First-principles data

| compound | space group | functional | result |
|---|---|---|---|
| In8SnBi2 | Immm | r²SCAN | plasma frequency ωp 5.51 eV; rms Fermi velocity ⟨v_F²⟩^(1/2) 9.09 ×10⁵ m/s; bulk resistivity × electron mean free path 15.5 ×10⁻¹⁶ Ω m²; smallest principal plasma frequency 4.99 eV; maximum Drude plasma frequency 5.95 eV; ρλ product along the best axis 13.2 ×10⁻¹⁶ Ω m² |
| VMnFeCo | F4̄3m | r²SCAN | plasma frequency ωp 3.86 eV; rms Fermi velocity ⟨v_F²⟩^(1/2) 4.80 ×10⁵ m/s; bulk resistivity × electron mean free path 16.8 ×10⁻¹⁶ Ω m²; charge-current spin polarization Pj 89 % |
| ScVP | Pnma | r²SCAN | plasma frequency ωp 2.75 eV; rms Fermi velocity ⟨v_F²⟩^(1/2) 2.90 ×10⁵ m/s; bulk resistivity × electron mean free path 19.7 ×10⁻¹⁶ Ω m²; smallest principal plasma frequency 2.17 eV; maximum Drude plasma frequency 3.24 eV; ρλ product along the best axis 13.4 ×10⁻¹⁶ Ω m² |
| SrMg₄Pd₂ | P4₂/mnm | r²SCAN | plasma frequency ωp 5.14 eV; rms Fermi velocity ⟨v_F²⟩^(1/2) 6.90 ×10⁵ m/s; bulk resistivity × electron mean free path 14.0 ×10⁻¹⁶ Ω m²; smallest principal plasma frequency 4.86 eV; maximum Drude plasma frequency 5.67 eV; ρλ product along the best axis 11.8 ×10⁻¹⁶ Ω m² |
| Zr₂(PO₄)₃ | R3̄c | r²SCAN | plasma frequency ωp 0.72 eV; rms Fermi velocity ⟨v_F²⟩^(1/2) 0.79 ×10⁵ m/s; bulk resistivity × electron mean free path 85.1 ×10⁻¹⁶ Ω m²; smallest principal plasma frequency 0.69 eV; maximum Drude plasma frequency 0.76 eV; ρλ product along the best axis 75.8 ×10⁻¹⁶ Ω m² |
| MnCuAl₂ | P4/mmm | r²SCAN | plasma frequency ωp 6.21 eV; rms Fermi velocity ⟨v_F²⟩^(1/2) 7.58 ×10⁵ m/s; bulk resistivity × electron mean free path 10.8 ×10⁻¹⁶ Ω m²; smallest principal plasma frequency 5.80 eV; maximum Drude plasma frequency 6.95 eV; ρλ product along the best axis 8.65 ×10⁻¹⁶ Ω m² |
| BaCa₂MgAu₄ | R3̄m | r²SCAN | plasma frequency ωp 3.57 eV; rms Fermi velocity ⟨v_F²⟩^(1/2) 4.71 ×10⁵ m/s; bulk resistivity × electron mean free path 19.4 ×10⁻¹⁶ Ω m²; smallest principal plasma frequency 3.42 eV; maximum Drude plasma frequency 3.64 eV; ρλ product along the best axis 18.7 ×10⁻¹⁶ Ω m² |
| CaLaIn | P3m1 | r²SCAN | plasma frequency ωp 0.72 eV; rms Fermi velocity ⟨v_F²⟩^(1/2) 2.57 ×10⁵ m/s; bulk resistivity × electron mean free path 279 ×10⁻¹⁶ Ω m²; smallest principal plasma frequency 0.68 eV; maximum Drude plasma frequency 0.74 eV; ρλ product along the best axis 275 ×10⁻¹⁶ Ω m² |
| Sc₄PI₅ | C2/m | r²SCAN+rVV10 | plasma frequency ωp 1.81 eV; rms Fermi velocity ⟨v_F²⟩^(1/2) 3.25 ×10⁵ m/s; bulk resistivity × electron mean free path 53.6 ×10⁻¹⁶ Ω m²; smallest principal plasma frequency 0.47 eV; maximum Drude plasma frequency 3.03 eV; ρλ product along the best axis 20.1 ×10⁻¹⁶ Ω m² |
| Sc₅MgP₆ | C2/m | r²SCAN | plasma frequency ωp 2.95 eV; rms Fermi velocity ⟨v_F²⟩^(1/2) 5.53 ×10⁵ m/s; bulk resistivity × electron mean free path 32.7 ×10⁻¹⁶ Ω m²; smallest principal plasma frequency 2.90 eV; maximum Drude plasma frequency 2.98 eV; ρλ product along the best axis 32.3 ×10⁻¹⁶ Ω m² |
| Mg8NiPt2 | Immm | r²SCAN | plasma frequency ωp 5.04 eV; rms Fermi velocity ⟨v_F²⟩^(1/2) 7.33 ×10⁵ m/s; bulk resistivity × electron mean free path 14.9 ×10⁻¹⁶ Ω m²; smallest principal plasma frequency 3.64 eV; maximum Drude plasma frequency 5.91 eV; ρλ product along the best axis 11.6 ×10⁻¹⁶ Ω m² |
| KV₂Br₈ | C2/m | r²SCAN+U+rVV10 | plasma frequency ωp 0.46 eV; rms Fermi velocity ⟨v_F²⟩^(1/2) 0.76 ×10⁵ m/s; bulk resistivity × electron mean free path 197 ×10⁻¹⁶ Ω m²; smallest principal plasma frequency 0.41 eV; maximum Drude plasma frequency 0.52 eV; ρλ product along the best axis 150 ×10⁻¹⁶ Ω m² |
| La₂Mg₆Ga₃ | P6̄2m | r²SCAN | plasma frequency ωp 2.95 eV; rms Fermi velocity ⟨v_F²⟩^(1/2) 3.95 ×10⁵ m/s; bulk resistivity × electron mean free path 23.7 ×10⁻¹⁶ Ω m²; smallest principal plasma frequency 2.64 eV; maximum Drude plasma frequency 3.48 eV; ρλ product along the best axis 16.3 ×10⁻¹⁶ Ω m² |
| Mg₂HfIn₃ | Cmmm | r²SCAN | plasma frequency ωp 4.34 eV; rms Fermi velocity ⟨v_F²⟩^(1/2) 7.13 ×10⁵ m/s; bulk resistivity × electron mean free path 20.0 ×10⁻¹⁶ Ω m²; smallest principal plasma frequency 3.86 eV; maximum Drude plasma frequency 5.01 eV; ρλ product along the best axis 15.9 ×10⁻¹⁶ Ω m² |
| Ba₃Mg | P4/mmm | r²SCAN | plasma frequency ωp 2.58 eV; rms Fermi velocity ⟨v_F²⟩^(1/2) 3.82 ×10⁵ m/s; bulk resistivity × electron mean free path 29.4 ×10⁻¹⁶ Ω m²; smallest principal plasma frequency 2.11 eV; maximum Drude plasma frequency 2.78 eV; ρλ product along the best axis 25.8 ×10⁻¹⁶ Ω m² |
| Y3ZnIn3Ge2 | P-62m | r²SCAN | plasma frequency ωp 2.69 eV; rms Fermi velocity ⟨v_F²⟩^(1/2) 4.21 ×10⁵ m/s; bulk resistivity × electron mean free path 30.8 ×10⁻¹⁶ Ω m²; smallest principal plasma frequency 2.68 eV; maximum Drude plasma frequency 2.69 eV; ρλ product along the best axis 30.6 ×10⁻¹⁶ Ω m² |